First-principles data

Mn2MoO6Ti (space group P1)
functional: r2SCAN+U
max. atomic moment: 4.15 Bohr magnetons
saturation magnetization: 0.00 T
energy of the lowest non-ferromagnetic order relative to the ferromagnetic state: -42 meV per magnetic atom

Mg2Sc (space group P63/mmc)
functional: DFT-r2SCAN
remark: the magnetic order is undecided
max. atomic moment: 0.26 Bohr magnetons
saturation magnetization: 0.00 T
abs(P(E_F)): 0.0 %
energy of the lowest non-ferromagnetic order relative to the ferromagnetic state: -2.4 meV per magnetic atom

BaZnRuO5 (space group P-1)
functional: DFT-r2SCAN
max. atomic moment: 1.00 Bohr magnetons
saturation magnetization: 0.22 T
abs(P(E_F)): 100 %

MgMnTe2 (space group I-42d)
functional: DFT-PBE
max. atomic moment: 4.16 Bohr magnetons
saturation magnetization: 0.00 T
energy of the lowest non-ferromagnetic order relative to the ferromagnetic state: -101.5 meV per magnetic atom

O12Ru2Sr3Tc2 (space group P-4)
functional: DFT-r2SCAN
max. atomic moment: 1.17 Bohr magnetons
saturation magnetization: 0.00 T
abs(P(E_F)): 100 %

Li3MnO5Rh (space group C2/m)
functional: DFT-r2SCAN
max. atomic moment: 2.53 Bohr magnetons
saturation magnetization: 0.00 T
energy of the lowest non-ferromagnetic order relative to the ferromagnetic state: 0.0 meV per magnetic atom

FeMnO3 (space group P-1)
functional: r2SCAN+U
max. atomic moment: 3.88 Bohr magnetons
saturation magnetization: 0.23 T

Co8Si3Ta3 (space group Fm-3m)
functional: DFT-r2SCAN
max. atomic moment: 1.20 Bohr magnetons
saturation magnetization: 0.00 T
abs(P(E_F)): 0.0 %
energy of the lowest non-ferromagnetic order relative to the ferromagnetic state: -48 meV per magnetic atom